DFT results

CaAl2As2O7 (R32), conduction electrons
functional: HSE06 + spin-orbit coupling
S (900 K, doping 1e+18 cm⁻³): -734 μV/K
S (900 K, doping 1e+19 cm⁻³): -535 μV/K
S (900 K, doping 1e+20 cm⁻³): -337 μV/K
S (900 K, doping 1e+21 cm⁻³): -138 μV/K